CoP (Pnma) by revTPSS → bulk modulus B 222 GPa
tetragonal Bi2CaO6 (P42/mnm), at a temperature of 600 K by r2SCAN → phonon frequency below which 50% of the heat is carried 55 cm-1, phonon frequency below which 90% of the heat is carried 164 cm-1
orthorhombic Ge3O8Pb (Cmmm), bands: hse06, direction: fastest, kelvin: 300, field: 300, length: 50 by ensemble Monte Carlo (on r²SCAN's valleys corrected by HSE06) → peak electron drift velocity 2.95 10⁷ cm/s, field required for 90% of maximum electron velocity 210 kV/cm, field strength at which the electron drift velocity v_d peaks 300 kV/cm, (v_peak − v_d(2E_peak))/v_peak for electrons 31 %, electron drift velocity v_d at E = 300 kV/cm 2.95 10⁷ cm/s, ensemble-averaged electron energy at a field strength of 300 kV/cm 0.596 eV
trigonal Cs3H8NaZn2 (P-3m1) by r2SCAN → 5p orbital population per Cs atom (occupied states) 6.0, centroid of the occupied Cs 5p PDOS (E_VBM = 0) -7.43 eV, 3d orbital population per Zn atom (occupied states) 10, centroid of the occupied Zn 3d PDOS (E_VBM = 0) -4.84 eV, 1s orbital population per H atom (occupied states) 1.6, centroid of the occupied H 1s PDOS (E_VBM = 0) -1.23 eV
Pb5Cu(SeO3)4Cl4 (C2/c) by r²SCAN+U → energy above hull (E_hull) 0.0 meV per atom, mass density 6.17 g/cm^3, formation enthalpy with spin-orbit coupling -1.137 eV/atom; vs experiment: density 6.011 g/cm³ (sarrabusite, monoclinic, calculated from X-ray cell)
rhombohedral Er3K4O8Sc (R-3m), Er_K, on the 3a site, fractional coordinates 0, 0, 0 by r²SCAN with HSE06 band edges (remark: further charges may be stable; 4f levels left out) → double donor level (2+/+) above E_v 4.35 eV, double donor level (2+/+) below E_c 1.15 eV
orthorhombic Ge2Th (Cmmm) by r2SCAN → formation energy from the elements -0.68 eV/atom
tetragonal BiLa2Sb (P4/mmm) by HSE06 → lowest Γ-point phonon frequency excluding acoustic modes (imaginary reported as negative) 54.08 cm-1
orthorhombic Au3GaIn2 (Cmcm) by r2SCAN → electric field gradient V_zz at In -2.88 ×10²¹ V/m², indium electric field gradient (EFG) asymmetry parameter 0.42, In NQCC (absolute value) 53.8 MHz, highest-frequency In NQR line 8.84 MHz, electric field gradient V_zz at Ga 5.20 ×10²¹ V/m², gallium electric field gradient (EFG) asymmetry parameter 0.49
Cs2NaErCl6 (Fm-3m), interstitial H by r²SCAN+rVV10 with HSE06 band edges → luminescence band width at 300 K for capture of a hole by the defect with charge -1 0.72 eV
(H3O)Nd(SO4)2 (P21/c) by r²SCAN+rVV10 → conduction-band mass along the layers 3.7 m_e, DOS effective mass m_d* of the conduction band 6.5 m_e, effective density of states at the conduction band edge at 300 K 4.1e+20 cm⁻³, energy of the next conduction band above the lowest one 0.00 eV, effective hole mass 16 m_e, effective hole mass in the layer plane 11 m_e
MnIr4Ga3 (I4/mmm) by r2SCAN (remark: metallic, and in good metals electrons carry most of the heat) → B/G ratio 2.42, speed of longitudinal sound waves 4.91 km s⁻¹, shear-wave speed c_s 2.54 km s⁻¹, Debye-averaged speed of sound 2.84 km s⁻¹, characteristic Debye temperature Θ 352 K, minimum phonon thermal conductivity 0.96 W m-1 K-1